DFT results

Q: What does r2SCAN+rVV10 give for the (101) surface of ZrAsS (P4/nmm)?
A: The work function Φ is 4.70 eV.

Task: estimate the DFT-PBEsol result for the (10-10) surface of wurtzite mercury selenide (P6_3mc).
Answer: work function Φ 5.20 eV

Q: What does DFT-r2SCAN give for the (100) surface of NaCdBi (Pnma)?
A: The work function Φ is 2.89 eV.

Q: What does DFT-r2SCAN give for the (100) surface of ordered Sr0.5Ca0.5PdSn2 (Amm2) (terminated by half a layer of Sn over Sn and SrPd)?
A: The work function Φ is 4.41 eV.

Q: What does DFT-r2SCAN give for the (111) surface of TbNi4Au (F-43m) (terminated by Tb over Ni)?
A: The work function Φ is 2.91 eV.

Q: What does DFT-r2SCAN give for the (010) surface of Pd2In (Pnma) (10.4 Å slab)?
A: The work function Φ is 4.52 eV.

Q: What does r2SCAN+rVV10 give for the (111) surface of LaHg2Te (Cmcm)?
A: The work function Φ is 3.37 eV.

Q: What does DFT-r2SCAN give for the (110) surface of filled skutterudite NdOs4P12 (terminated by half a layer of P over P)?
A: The work function Φ is 5.15 eV.

Q: What does DFT-r2SCAN give for the (100) surface of LuYO2(O2) (Cm) (terminated by O over O and Y)?
A: The work function Φ is 6.16 eV.

Q: What does DFT-r2SCAN give for the (101) surface of MgNbRu2 (P4/mmm) (terminated by half a layer of Mg over Ru)?
A: The work function Φ is 3.99 eV.

Task: estimate the DFT-r2SCAN result for the (021) surface of Co6GaAl5 (Cmmm) (ending in half a plane of Co over Al, Co, Al, Co, Al, Co, Al, Co and Al).
Answer: work function Φ 4.38 eV

Task: estimate the DFT-PBEsol result for the (010) surface of TaPt2Si3 (Pmc2_1) (9.3 Å slab).
Answer: work function Φ 4.12 eV

Q: What does vdW-DF3-opt1 give for a (11-20) surface slab of MgZnIn (~9 Å thick)?
A: The work function Φ is 4.25 eV.

Q: What does DFT-r2SCAN give for the (010) surface of WCrO4 (Cmmm) (6.7 Å slab) (remark: not the ground state)?
A: The work function Φ is 4.96 eV.

Q: What does DFT-r2SCAN give for the (210) surface of LiRhAl2 (Fm-3m)?
A: The work function Φ is 3.93 eV.

Task: estimate the DFT-PBEsol result for the (101) surface of TiV2 (I4/mmm).
Answer: work function Φ 3.89 eV

Q: What does DFT-r2SCAN give for the (0001) surface of Sr3Al2NbO9 (P-3m1) (terminated by SrO3 over Nb)?
A: The work function Φ is 5.59 eV.

Task: estimate the DFT-r2SCAN result for the (110) surface of LaRh3P (I4mm).
Answer: work function Φ 3.74 eV

Q: What does DFT-r2SCAN give for the (110) surface of NbMo2Pt (Ama2) (10.2 Å slab)?
A: The work function Φ is 4.33 eV.

Task: estimate the DFT-r2SCAN result for the (103) surface of Rh5Pt2 (I4/mmm).
Answer: work function Φ 4.91 eV

Q: What does HSE12s give for an isolated sheet of Mn2SSe2 (double layer, interlayer rotation 180°, Se at the S top site) (remark: doubtful)?
A: The work function Φ is 6.11 eV.

Task: estimate the DFT-r2SCAN result for the (10-11) surface of CaMgPt2Si2 (P-3m1) (terminated by half a layer of Mg over Pt).
Answer: work function Φ 3.82 eV

Q: What does DFT-PBEsol give for the (110) surface of Ta2Ir2AlSb (I-42d) (8.6 Å film)?
A: The work function Φ is 4.43 eV.

Q: What does DFT-r2SCAN give for the (103) surface of YCoRu (Imma)?
A: The work function Φ is 3.49 eV.

Task: estimate the DFT-r2SCAN result for the (110) surface of ScPd2Pb (Fm-3m) (terminated by ScPd2Pb over ScPd2Pb).
Answer: work function Φ 4.04 eV

Q: What does DFT-r2SCAN give for the (31-1) surface of Ni5Ge3 (C2/c) (spin polarisation off)?
A: The work function Φ is 4.79 eV.

Q: What does DFT-r2SCAN give for the (051) surface of MnIr2 (Immm)?
A: The work function Φ is 4.90 eV.

Task: estimate the DFT-r2SCAN result for the (11-20) surface of Hf2AlN (R-3m) (4.7 Å slab).
Answer: work function Φ 3.53 eV

Q: What does HISS give for the (10-10) surface of HfPtGe (P-62m) (17.4 Å slab)?
A: The work function Φ is 3.48 eV.

Task: estimate the DFT-r2SCAN result for the (10-17) surface of Sc2GeTe (R-3m).
Answer: work function Φ 4.47 eV

Q: What does optB88-vdW give for the (100) surface of MgLaSn (P4/nmm) (4.6 Å slab)?
A: The work function Φ is 2.78 eV.

Task: estimate the DFT-PBEsol result for the (11-20) surface of InSn4 (P6/mmm).
Answer: work function Φ 4.11 eV